DFT results

At the MS2 level, zinc blende AlP shows a c33 of 140 GPa, a c44 of 68.1 GPa and a c66 of 68.1 GPa.
At the r2SCAN+rVV10 level, AgInSnSe4 (space group Imma) shows a mean phonon frequency ⟨ω⟩ for Ag atoms of 83 cm^-1, a mean phonon frequency ⟨ω⟩ for In atoms of 111 cm^-1, a mean phonon frequency ⟨ω⟩ for Sn atoms of 123 cm^-1 and a mean phonon frequency ⟨ω⟩ for Se atoms of 146 cm^-1.
According to HSE06 + SOC, electrons as charge carriers in Al3AsTe3 (space group #8) has a S (900 K, doping 1e+18 cm⁻³) of -624 μV K⁻¹, a S (900 K, doping 1e+19 cm⁻³) of -438 μV K⁻¹, a S (900 K, doping 1e+20 cm⁻³) of -249 μV K⁻¹ and a S (900 K, doping 1e+21 cm⁻³) of -105 μV K⁻¹.
At the MS-B86bl level, AuAl6Si2 (space group P-62m) shows a mean atomic volume of 16.8 Å³/atom.